First-principles data

| Crystal | Symmetry | Method | Remark | E_form [eV atom⁻¹] |
|---|---|---|---|---|
| La4PdGe3 | Pmm2, no. 25 | r²SCAN | - | -0.88 |
| Rb3PuNb2O8 | P-3m1, no. 164 | r²SCAN+U | - | -2.83 |
| Ca2MgO3 | P63/mmc | r²SCAN | - | -2.95 |
| Rb3SmCl6 | P21/c, no. 14 | r²SCAN+rVV10 | - | -2.49 |
| CsNa4H5 | C2/m | r²SCAN+D3(BJ) | doubtful: it includes the strain energy of another functional's geometry | -0.25 |
| BeSiTe2 | R3m, no. 160 | r²SCAN+rVV10 | - | -0.08 |
| CrB-type ScSi | Cmcm | PET-OMat (a learned potential that was trained on PBE), at its own relaxed structure and not DFT's | - | -0.83 |
| GaInSeS | P3m1, no. 156 | r²SCAN+D3(BJ) | - | -0.70 |